DFT results

| Formula | Space group | Case | Theory | Remark | Result | measured |
|---|---|---|---|---|---|---|
| Nb$_3$LaO$_6$ | #182 | - | DFT-r2SCAN | - | density ρ 6.25 g/cm^3; ΔE vs. competing phases -45 meV per atom; atomisation energy per atom 7.01 eV atom⁻¹ | - |
| pyrite-type RuS2 | Pa-3 | Ru vacancy | r2SCAN with HSE06 band edges | - | Franck–Condon relaxation energy on hole trapping by the -1 charge state 0.07 eV; emission bandwidth at 300 K for hole capture by a center of charge -1 0.14 eV | - |
| Sc3PtC | Pm-3m | - | DFT-r2SCAN | - | d$_{NN}$(Sc–C) 2.21 Å; d$_{NN}$(Sc–Pt) 3.13 Å | - |
| BiS$_2$ | #4 | - | r2SCAN and r2SCAN+rVV10 | signs depend on the cell's orientation | Pockels coefficient r$_{22}$ -4.50 pm/V; Pockels coefficient r$_{61}$ -4.26 pm/V; Pockels coefficient r$_{43}$ -1.94 pm/V; Pockels coefficient r$_{12}$ -1.79 pm/V; Pockels coefficient r$_{32}$ -1.52 pm/V; Pockels coefficient r$_{52}$ -0.01 pm/V | - |
| HfY$_2$CaAs$_4$ | #10 | vanadium dopant on a hafnium site, 1-in-4 replacement | vdW-DF2 | doubtful: it includes the strain energy of another functional's geometry | energy of substitution 2.25 eV | - |
| LaSF (001) on hexagonal BN (0001) | - | - | r2SCAN+rVV10 with HSE06 band edges | - | valence band offset of LaSF with respect to BN -0.06 eV; conduction band offset of LaSF with respect to BN -3.23 eV | - |
| Cs$_2$Mo$_3$O$_{19}$P$_5$ | #11 | - | r2SCAN+U | - | E$_{hull}$ 6 meV per atom; density ρ 3.76 g/cm^3 | - |
| MgSr$_2$Sb$_2$ | #36 | - | DFT-r2SCAN | - | directionally averaged high-frequency permittivity 8.30; average total dielectric constant (electronic + ionic) 14.2; mean polar phonon frequency 21 meV; average phonon energy 15 meV | - |
| hexagonal La$_2$O$_3$ | - | - | revTPSS | - | bulk modulus 118 GPa | bulk modulus = 113 GPa (A-type hexagonal) |
| CrBeNd$_3$S$_7$ | #173 | - | DFT-r2SCAN | - | m$_e$* (DOS) 5.3 m_0; CB effective density of states at 300 K 3e+20 cm⁻³; splitting between the lowest CB and the next like-spin CB 0.00 eV; hole effective mass 1.0 m_0; m$_{dh}$* 1.1 m_0; N$_v$ at 300 K 2.8e+19 cm⁻³ | - |
| Rb2PtCl6 | Fm-3m | interstitial Pt | r2SCAN+rVV10 with HSE06 band edges | further charges may be stable | PL band width W(300 K) for electron capture by the +2 state 0.37 eV | - |
| AlZr$_4$C$_2$ | #63 | - | DFT-r2SCAN | - | Δ$_{SC}$ 0.025 meV; λ$_L$ 68 nm; coherence length ξ 2500 nm; electronic specific heat coefficient γ including electron-phonon enhancement 9.7 mJ/(K² mol of formula units); spin-summed Fermi-level DOS 0.44 per eV per atom; plasma energy ħω_p 3.4 eV | - |
| Pt5AgSi | P4/mmm | - | DFT-r2SCAN | - | V/N 15.6 A^3/atom | - |
| Ba$_2$P$_7$Br | #11 | n-type conduction | HSE06 + spin-orbit coupling | - | 900 K Seebeck coefficient when doped to 1e+18 carriers per cubic centimeter -687 uV/K; 900 K Seebeck coefficient when doped to 1e+19 carriers per cubic centimeter -489 uV/K; 900 K Seebeck coefficient when doped to 1e+20 carriers per cubic centimeter -294 uV/K; 900 K Seebeck coefficient when doped to 1e+21 carriers per cubic centimeter -120 uV/K | - |
| Lu$_3$Si$_2$N$_3$O$_4$ | #119 | - | MACE-MPA-0 (machine-learned potential) | - | bulk modulus 230 GPa | - |
| LiCrBO3 | P-1 | - | r2SCAN+U | - | d$_{NN}$(B–O) 1.36 Å; d$_{NN}$(Li–O) 1.88 Å; d$_{NN}$(Cr–O) 2.04 Å | - |